First-principles data

Crystal; Space group; Method; r2SCAN-BTE κl ∥ a at 300 K [W/(m K)]; κph(300 K) parallel to b from the Peierls–Boltzmann equation at the r²SCAN level [W/(m K)]; Lattice thermal conductivity κL in the c direction at 300 K from the phonon BTE with the r2SCAN functional [W/(m K)]; Λ at κ_cum/κL = 0.5 (r2SCAN phonon BTE, 300 K) [nm]; r2SCAN-BTE orientationally averaged lattice thermal conductivity at 300 K in the isotopically pure limit [W/(m K)]; Γ_4ph/Γ_total of heat-carrying phonons at 300 K (r2SCAN, BTE) [%]
tetragonal Si2BP; I-42d; r2SCAN; 161.73; 161.73; 164.71; 463.2; 173.47; 3.9
rhombohedral AuScS2; R-3m; r2SCAN; 6.87; 6.87; 9.56; 28.7; 7.78; 12.0